CsTlNbBr6 [C2/c] was studied in r2SCAN+rVV10, where its 4p-projected electron count per Br site in the occupied bands equals 5.4 and its centre of gravity of the occupied Br 4p states with respect to the top of the valence band equals -3.14 eV.
a WO3(001)/Bi2SiO5(100) junction was studied in r2SCAN+rVV10, where its closest atomic contact across the interface equals 2.06 Å and its interface dipole equals 0.204 eV.
Ba2RhZn3Ge4 [P-4m2] was studied in DFT (r2SCAN), where its plasma energy ħω_p equals 4.30 eV, its r.m.s. Fermi speed equals 5.02 ×10⁵ m/s, its figure of merit ρ_0λ equals 16.3 ×10⁻¹⁶ Ω m², its lowest Drude plasma frequency equals 2.49 eV, its maximum plasma frequency equals 4.96 eV and its ρλ product along the best axis equals 12.6 ×10⁻¹⁶ Ω m².
Within r2SCAN+D4, a (100)-oriented germanium telluride surface [Pnma] is found to have a VBM depth below vacuum of 4.5 eV.
Sc2Mg3AgAu2 [P-4m2] was studied in DFT (r2SCAN), where its 450 nm reflectance equals 39 %, its 550 nm reflectance equals 46 %, its 633 nm reflectance equals 51 % and its 650 nm reflectance equals 53 %.
Within DFT (r2SCAN), double perovskite Ba2ScSbO6 is found to have a B/G of 1.53, a longitudinal sound velocity of 6.70 km s⁻¹, a shear-wave speed c_s of 3.96 km s⁻¹, a mean sound speed of 4.38 km s⁻¹, a Debye temp. of 543 K and an amorphous limit of the lattice thermal conductivity of 1.4 W/mK.
cesium hydrosulfide [I4/m] was studied in PET-OMat-S (machine-learned potential), where its atomic volume equals 27 Å3/atom.
ammineite (Cu(NH3)2Cl2) was studied in r2SCAN+U+rVV10, where its ΔE_hull equals 35 meV/atom and its density ρ equals 2.43 g/cm^3. As measured, Cu(NH3)2Cl2 (phase not stated) has a density of 2.32 g/cm³ (298 K).